{"formula": "Pd6Cu2Si", "sg": "P4_2/mnm, #136", "xc": "r2SCAN meta-GGA", "energy above hull [meV/atom]": 0.0, "cohesive energy [eV/atom]": 4.45, "states at Fermi level [per eV per atom]": 0.30, "unenhanced Sommerfeld coefficient [mJ/(mol K²)]": 6.48, "density [g/cm³]": 10.61}
{"formula": "In2WO6", "sg": "P4_2/mnm, #136", "xc": "r2SCAN meta-GGA", "isochoric heat capacity (50 K) [J/(mol K)]": 27.9, "isochoric heat capacity (100 K) [J/(mol K)]": 73.8, "isochoric heat capacity (200 K) [J/(mol K)]": 137.7, "isochoric heat capacity (298 K) [J/(mol K)]": 172.8, "isochoric heat capacity (600 K) [J/(mol K)]": 207.9, "isochoric heat capacity (1000 K) [J/(mol K)]": 217.8}
{"formula": "BaCu3O4", "sg": "Cmmm, #65", "xc": "PBEsol+DMFT", "electronic heat capacity coefficient γ [mJ/(mol K²)]": 24.288}
{"formula": "Ti3CrPt12", "sg": "P4/mmm, #123", "xc": "r2SCAN meta-GGA", "energy above hull [meV/atom]": 0.0, "cohesive energy [eV/atom]": 6.15, "states at Fermi level [per eV per atom]": 0.52, "unenhanced Sommerfeld coefficient [mJ/(mol K²)]": 19.5, "density [g/cm³]": 17.52, "formation energy with spin-orbit coupling [eV/atom]": -0.770}
{"formula": "Co3Ni8", "sg": "C2/m, #12", "xc": "r²SCAN, harmonic, at constant volume", "harmonic heat capacity at 298 K by r2SCAN [J/(mol K)]": 251}
{"formula": "BaGa4O7", "sg": "C2/c, #15", "xc": "r²SCAN, harmonic", "ratio of the lowest phonon gap's upper edge to its lower (1 if there is no gap) by r2SCAN": 1.11, "zero-point energy by r2SCAN [meV per atom]": 66.5, "vibrational entropy at 298 K by r2SCAN [J/(mol K)]": 259}
{"formula": "chalcopyrite MgSnAs2", "xc": "r²SCAN+rVV10", "vibrational entropy (50 K) [J/(mol K)]": 19.2, "vibrational entropy (100 K) [J/(mol K)]": 50.4, "vibrational entropy (200 K) [J/(mol K)]": 102.0, "vibrational entropy (298 K) [J/(mol K)]": 137.6, "vibrational entropy (600 K) [J/(mol K)]": 204.8, "vibrational entropy (1000 K) [J/(mol K)]": 255.2}
{"formula": "Ba3Pd2As4", "sg": "C2/m, #12", "xc": "r²SCAN+rVV10", "energy above hull [meV/atom]": 0.0, "cohesive energy [eV/atom]": 4.17, "states at Fermi level [per eV per atom]": 0.37, "unenhanced Sommerfeld coefficient [mJ/(mol K²)]": 7.74, "density [g/cm³]": 6.53}
{"formula": "inverse spinel zinc orthostannate (Zn2SnO4)", "sg": "Imma, #74", "xc": "r2SCAN meta-GGA", "vibrational entropy (50 K) [J/(mol K)]": 8.4, "vibrational entropy (100 K) [J/(mol K)]": 33.6, "vibrational entropy (200 K) [J/(mol K)]": 91.0, "vibrational entropy (298 K) [J/(mol K)]": 140.0, "vibrational entropy (600 K) [J/(mol K)]": 247.1, "vibrational entropy (1000 K) [J/(mol K)]": 332.5}
{"formula": "Ti2NiAs", "sg": "P21/m", "case": "(010) surface, 5.4 Å film", "xc": "PBEsol+DMFT", "electronic heat capacity coefficient γ [mJ/(mol K²)]": 19.052}
{"formula": "La3Pt4As2", "sg": "C2/m", "xc": "r2SCAN meta-GGA", "energy above hull [meV/atom]": 40, "cohesive energy [eV/atom]": 5.81, "states at Fermi level [per eV per atom]": 0.34, "unenhanced Sommerfeld coefficient [mJ/(mol K²)]": 7.20, "density [g/cm³]": 10.95, "formation energy with spin-orbit coupling [eV/atom]": -1.310}
{"formula": "NpAsS", "sg": "P2_1/m, #11", "xc": "r2SCAN meta-GGA", "energy above hull [meV/atom]": 0.0, "cohesive energy [eV/atom]": 5.04, "states at Fermi level [per eV per atom]": 0.11, "unenhanced Sommerfeld coefficient [mJ/(mol K²)]": 0.78, "density [g/cm³]": 8.70, "formation energy with spin-orbit coupling [eV/atom]": -1.589}
{"formula": "TaRu2Sb", "sg": "P4/mmm, #123", "xc": "PBEsol+DMFT", "electronic heat capacity coefficient γ [mJ/(mol K²)]": 8.484}
{"formula": "fct CoPt", "case": "+2% [001] uniaxial strain, lateral dimensions fixed", "xc": "PBEsol+DMFT", "electronic heat capacity coefficient γ [mJ/(mol K²)]": 49.94}
{"formula": "FeGaRuO6", "sg": "P-31c", "xc": "r²SCAN+U", "isochoric heat capacity (50 K) [J/(mol K)]": 18.0, "isochoric heat capacity (100 K) [J/(mol K)]": 59.4, "isochoric heat capacity (200 K) [J/(mol K)]": 130.5, "isochoric heat capacity (298 K) [J/(mol K)]": 169.2, "isochoric heat capacity (600 K) [J/(mol K)]": 207.9, "isochoric heat capacity (1000 K) [J/(mol K)]": 217.8}
{"formula": "La2Rh3IrP4", "sg": "P-4m2, #115", "xc": "r2SCAN meta-GGA", "energy above hull [meV/atom]": 25, "cohesive energy [eV/atom]": 5.68, "states at Fermi level [per eV per atom]": 0.49, "unenhanced Sommerfeld coefficient [mJ/(mol K²)]": 11.5, "density [g/cm³]": 8.86, "formation energy with spin-orbit coupling [eV/atom]": -1.195}